Simulation summary

formula & symmetry & method & remark & result \\
\hline
Ta$_{3}$W$_{2}$Ti & Cmm2, no. 35 & r²SCAN & - & unit cell volume (Z = 2) 205.2 Å³ \\
Sn & P6/mmm & PET-OMat-S (machine-learned potential) & - & unit cell volume 27.99 Å³; number of atoms in the cell 1 \\
Li$_{3}$MgCr$_{2}$Pd$_{18}$ & I4mm, no. 107 & GGA-PBEsol & not the ground state & volume of the conventional unit cell 680.9 Å³; number of atoms in the cell 48 \\
LaPd5 & P6/mmm & GGA-PBEsol & - & conventional cell volume 108.0 Å³; number of formula units Z 1 \\
ZrMo$_{2}$Se$_{8}$ & P$\bar{3}$m1, no. 164 & PET-OMAD-S+D3(BJ) (machine-learned potential) & doubtful: it relaxed to a cell whose proportions differ from the given one's by over 8% & unit cell volume 282.9 Å³; number of formula units Z 1; volume per atom 25.72 Å³ \\
MgZnSe$_{2}$ & P4/mmm, no. 123 & AM05 & - & volume of the unit cell 77.47 Å³; number of formula units Z 1; volume per atom 19.37 Å³ \\
Ba$_{3}$CaMoO$_{7}$ & Cmcm, no. 63 & r²SCAN & - & cell volume 767.0 Å³; number of atoms in the cell 48 \\
Ag$_{2}$CdPdF$_{6}$ & C2/m, no. 12 & r²SCAN & - & volume of the conventional unit cell (20 atoms) 288.2 Å³ \\
Al$_{2}$AsSb & P$\bar{4}$m2, no. 115 & DFT-LDA & - & unit-cell volume (8 atoms) 201.9 Å³ \\
La$_{2}$CaAl & P4/mmm, no. 123 & MACE-MPA-0 (machine-learned potential) & - & volume of the conventional unit cell (4 atoms) 137.1 Å³; volume per atom 34.27 Å³ \\
Ba$_{2}$SrTi$_{3}$O$_{9}$ & Cmm2, no. 35 & r²SCAN & - & conventional cell volume 378.3 Å³; number of formula units Z 2 \\
AgCu & Pmma, no. 51 & GGA-PBEsol & - & volume of the unit cell (Z = 2) 56.25 Å³ \\
Cs$_{8}$AgAuBr$_{6}$ & Immm, no. 71 & HSE & - & conventional cell volume (Z = 2) 1633 Å³ \\
Cu$_{2}$CdSnSe$_{3}$S & Cm, no. 8 & r²SCAN & - & cell volume V 378.7 Å³; number of formula units Z 2 \\
Ca$_{3}$BeN$_{2}$O & P4/mmm, no. 123 & r²SCAN & - & volume of the unit cell (7 atoms) 99.55 Å³ \\
TaNi$_{2}$Ge$_{3}$ & P4/mmm, no. 123 & r²SCAN & - & cell volume 83.96 Å³; number of atoms in the cell 6 \\